Calculated properties

Compound & Space group & Method & Remark & Result \\
\hline
GaMgPdZn$_2$ & Cmcm & DFT (r2SCAN) & - & volume of the conventional unit cell 320.2 Å³; number of atoms in the cell 20; volume per atom 16.01 Å³ \\
Zn2Pb3SnS6 & P3m1 & DFT (r2SCAN) & doubtful: it relaxed to a cell whose proportions differ from the given one's by over 8% & volume of the conventional unit cell (Z = 1) 299.6 Å³ \\
PbS$_2$Sn & P4/mmm & BEEF-vdW & - & volume of the conventional unit cell (4 atoms) 107.3 Å³ \\
AuBaBr & Pnma & r²SCAN+rVV10 & - & volume of the conventional unit cell 362.2 Å³; number of formula units Z 4 \\
LaSn$_6$Sr & R$\bar{3}$m & DFT (r2SCAN) & - & volume of the conventional unit cell (hexagonal axes, Z = 6) 1362 Å³ \\
ScInPbBr6 & P312 & DFT (r2SCAN) & - & volume of the conventional unit cell 327.7 Å³; number of atoms in the cell 9 \\
Cd$_2$O$_8$Zr$_3$ & C2/m & PBE0 & - & volume of the conventional unit cell (26 atoms) 368.4 Å³ \\
chalcopyrite-type CuN$_2$P & - & DFT (PBEsol) & - & volume of the conventional unit cell (Z = 4) 152.7 Å³; volume per atom 9.545 Å³ \\
anti-Ruddlesden-Popper OP$_2$Sr$_4$ & - & DFT (r2SCAN) & - & volume of the conventional unit cell (14 atoms) 369.2 Å³ \\
AlFeMn$_2$ & P4/mmm & DFT (PBEsol) & - & volume of the conventional unit cell (4 atoms) 46.23 Å³; volume per atom 11.56 Å³ \\
AgS & C2/m & r²SCAN+D4 & - & volume of the conventional unit cell 167.0 Å³; number of atoms in the cell 8; volume per atom 20.87 Å³ \\
Al$_2$BaNbO$_6$ & I$\bar{4}$2m & DFT (r2SCAN) & - & volume of the conventional unit cell (Z = 2) 211.4 Å³ \\
O$_6$Sr$_2$TeZn & C2/m & DFT (r2SCAN) & - & volume of the conventional unit cell (Z = 2) 251.0 Å³ \\
HfSi$_4$Ti$_3$ & Pmmm & DFT (r2SCAN) & - & volume of the conventional unit cell (8 atoms) 121.4 Å³ \\
tungsten & - & PBE+SOC & - & volume of the conventional unit cell (2 atoms) 32.44 Å³ \\
Cu$_2$O$_5$Sn$_2$ & P1 & r²SCAN+rVV10 & - & volume of the conventional unit cell 830.2 Å³; number of formula units Z 8; volume per atom 11.53 Å³ \\
Sn2PbSi & P3m1 & DFT (LDA) & - & volume of the conventional unit cell 247.9 Å³; number of atoms in the cell 8 \\
Mo2GeSi3 & P4/nmm & r²SCAN+D3(BJ)-ATM+SOC & - & volume of the conventional unit cell 163.6 Å³; number of formula units Z 2; volume per atom 13.63 Å³ \\
Ni2Pd2Cu & Cmcm & EAM (force field) & - & volume of the conventional unit cell (Z = 4) 257.8 Å³; volume per atom 12.89 Å³ \\
Ta2MoS2Se4 & P3m1 & vdW-DF2 & - & volume of the conventional unit cell (9 atoms) 214.8 Å³; volume per atom 23.87 Å³ \\
S$_2$Se$_2$TaW & P$\bar{6}$m2 & DFT (LDA) & - & volume of the conventional unit cell 114.0 Å³; number of atoms in the cell 6 \\
MoO$_6$W$_3$ & R3 & hybrid DFT (HSE06) & - & volume of the conventional unit cell (hexagonal axes) 311.7 Å³; number of formula units Z 3 \\
Ti4MoPt3 & P4/mmm & EAM (force field) & doubtful: it relaxed to a cell whose proportions differ from the given one's by over 8% & volume of the conventional unit cell 132.4 Å³; number of atoms in the cell 8 \\
Cl$_6$PaV & C2/m & r²SCAN+U+rVV10 & - & volume of the conventional unit cell (Z = 2) 421.4 Å³; volume per atom 26.34 Å³ \\